First-principles data

We ran r2SCAN on Mg2ZnSb2 [Ibam] and found that its 1D u_rms(Mg) at 298 K is 0.144 Å, its 1D u_rms(Zn) at 298 K is 0.142 Å and its 1D u_rms(Sb) at 298 K is 0.124 Å. We ran DSH on Mg3ZnSeTe3 [Cm] (+1.5% biaxial strain parallel to (100), zero out-of-plane strain) and found that its calculated minimum direct band gap is 3.029 eV. We ran vdW-DF3-opt2 on Lu [P63/mmc] and found that its lattice parameter a is 3.459 Å and its length of lattice vector c is 5.374 Å. Experiment gives it a = 3.505, c = 5.549 Å. We ran r2SCAN+rVV10 on amorphous Ge36In5Se59 (remark: a learned potential made the glass) and found that its harmonic cV at 500 K is 0.312 J g⁻¹ K⁻¹ and its harmonic cV at 600 K is 0.314 J g⁻¹ K⁻¹.